Computed values

Calculations on Ti2NbMo2 (space group R-3m) with r²SCAN (remark: the magnetic order is undecided) yield a net magnetic moment of 0.3 μB/formula unit.
With r2SCAN+U, we obtain for Gd7Cu16MgO32 (space group P1) (remark: the magnetic order is undecided) a net magnetic moment of 56.0 μB/formula unit.
With HSE, we obtain for Ni3Sn-type UPt<sub>3</sub> a net magnetic moment of 1.79 μB/formula unit.
With r2SCAN+U, we obtain for Fe<sub>2</sub>O(SO<sub>4</sub>)<sub>2</sub>·6H<sub>2</sub>O (space group P-1) a net magnetic moment of 0.00 μB/formula unit.
With r2SCAN+U, we obtain for MgZn6V12O24 (space group P1) a net magnetic moment of 0.00 μB/formula unit.
With r²SCAN, we obtain for Pt12Co2Ni (space group I4/m) (remark: another spin order may be lower) a net magnetic moment of 9.86 μB/formula unit.
Calculations on TbY<sub>2</sub>Ni<sub>6</sub>B<sub>6</sub>C<sub>3</sub> (space group I4/mmm) with r²SCAN (remark: 4f moments left out) yield a net magnetic moment of 0.00 μB/formula unit.
With rSCAN, we obtain for VAg<sub>8</sub> (space group I4/mmm) (remark: another spin order may be lower) a net magnetic moment of 3.55 μB/formula unit.
Calculations on LiCaPb (space group P-6m2) with r²SCAN yield a net magnetic moment of 0.00 μB/formula unit.
With r2SCAN+rVV10, we obtain for SrZn<sub>2</sub>As<sub>2</sub> (space group P-3m1) a net magnetic moment of 0.00 μB/formula unit.
With HSE, we obtain for Ba2MgH2S2 (space group I4/mmm) a net magnetic moment of 0.00 μB/formula unit.
Calculations on ZrGeBr<sub>6</sub> (space group R-3) with HSE06+D3 yield a net magnetic moment of 0.00 μB/formula unit.